First-principles data

Task: estimate the r2SCAN meta-GGA result for Al5PdRu4 (P4/mmm).
Answer: electrons per atom (filled shells, Ru 4d) 7.6, band centre from the Fermi level (filled shells, Ru 4d) -2.15 eV, electrons per atom (filled shells, Pd 4d) 9.3, band centre from the Fermi level (filled shells, Pd 4d) -3.91 eV, electrons per atom (filled shells, Al 3p) 2.0 and band centre from the Fermi level (filled shells, Al 3p) -3.84 eV

Q: What does optB88-vdW give for Ta2MoSe4Te2 (P3m1) (+4.5% biaxial strain in the (0001) plane)?
A: The density of states within about 0.2 eV of the Fermi level is 0.727 states/eV per atom.

Task: estimate the r2SCAN+U result for In3NpBr6 (P21/c).
Answer: mean Bader basin volume (In) 32.8 Å³, mean Bader basin volume (Np) 22.2 Å³ and mean Bader basin volume (Br) 40.8 Å³

Task: estimate the r2SCAN meta-GGA result for O6SeSr3 (R-3) (remark: doubtful).
Answer: hole mass (harmonic mean over directions) 2.362 m_e

Task: estimate the r2SCAN meta-GGA result for As2BaCu2MnO2Sr (I4mm).
Answer: shear modulus 51.4 GPa, Young's modulus 127 GPa, Poisson ratio 0.24, density 6.30 g/cm³, hydrostatic bulk modulus 78.7 GPa and universal anisotropy index 0.55

Task: estimate the r2SCAN meta-GGA result for Ba4In6O13 (Iba2).
Answer: powder d 2.11 pm/V, largest d with pump and harmonic polarised alike 3.35 pm/V and Miller ratio 0.057 pm/V

Q: What does HSE06 with spin–orbit coupling give for Sr3SnSe4 (P4/mmm)?
A: The undoped Seebeck coefficient (600 K) is 25 μV/K and the undoped Seebeck coefficient (900 K) is 10 μV/K.

Task: estimate the r2SCAN meta-GGA result for LiO2Ta (P6_3/mmc).
Answer: static dielectric constant 14.1

Q: What does GFN1-xTB (tight binding) give for Al4As2InP3 (Imm2) (-2.4% biaxial strain in the (001) plane)?
A: The volume is 21.8 Å³/atom.

Q: What does r2SCAN meta-GGA give for FeNi2Ti3 (P4/mmm)?
A: The mean interband ε2 from 800 to 2500 nm is 32.

Q: What does r2SCAN meta-GGA give for CuMnNa2S4 (C2)?
A: The magnetic moment is 0.25 μB/atom.

Q: What does MEAM (force field) give for Cr5Co (Cmmm)?
A: The bulk modulus is 188 GPa.

Task: estimate the r2SCAN+rVV10 result for InSbSe2Te (Cm) (on the lattice of SbGaSe2Te).
Answer: calculated band gap 0.15 eV

Q: What does r2SCAN+D3(BJ) give for the AlBa2Pt2 (11-20) surface (R-3m) (8.7 Å film)?
A: The surface energy is 0.77 J/m2.

Task: estimate the r2SCAN+U result for Co3MgNiO8 (R-3m) (at 300 K).
Answer: frequency below which heat is carried (50%) 93 cm-1 and frequency below which heat is carried (90%) 240 cm-1

Q: What does HSE06+BSE give for BiF6RbZn (P312)?
A: The binding energy of the lowest direct exciton is 1.887 eV, the energy of the lowest bright exciton is 4.179 eV and the refractive index at 589 nm with excitons is 1.668.